SevenNet-0 (machine-learned potential) gives Cd3HgS2Se2 (R3m) an energy of formation of -0.5 eV per atom.
DFT (PBEsol) gives Zn3CoN (P4/mmm) (+2% uniaxial strain along [001]) a lowest optical phonon at the zone centre (negative if imaginary) of -119.7 cm⁻¹.
r2SCAN meta-GGA gives La5Ag2C2 (Pbam) a field gradient Vzz (Ag) of 9.38 ×10²¹ V/m², a field gradient's asymmetry (Ag) of 0.70, a field gradient Vzz (C) of -2.79 ×10²¹ V/m² and a field gradient's asymmetry (C) of 0.45.
r²SCAN+U gives Ba4CuIr2O9 (P1) an electrons per atom (filled shells, O 2p) of 5.1 and a band centre from the valence band top (filled shells, O 2p) of -3.55 eV.
r2SCAN meta-GGA gives Y3Au2Ga4 (C2/m) an interband ε2 (0.5 eV) of 53, an interband ε2 (0.75 eV) of 29, an interband ε2 (1 eV) of 31, an interband ε2 (1.25 eV) of 34, an interband ε2 (1.5 eV) of 29 and an interband ε2 (2 eV) of 19.
HSE06 hybrid DFT gives a (10-11) slab of Ba3Sc2WO9 (P-3m1) (outermost layer a half layer of BaO, subsurface ScO2, from the bulk band edges) a surface ionization energy of 5.6 eV.
r²SCAN+rVV10 predicts that amorphous Zr62Nb24Hf14 oxide (remark: a learned potential made the glass) has a harmonic heat capacity (500 K) of 0.504 J/(g K) and a harmonic heat capacity (600 K) of 0.521 J/(g K).
r²SCAN+rVV10 predicts that Sb2TeSe2 (Pnma) has an electron density of states mass of 0.78 m_e, an effective density of conduction states at 300 K of 1.7e+19 per cm³, a distance to the next conduction band of 0.00 eV, a hole mass of 0.16 m_e, a hole density of states mass of 0.31 m_e and an effective density of valence states at 300 K of 4.4e+18 per cm³.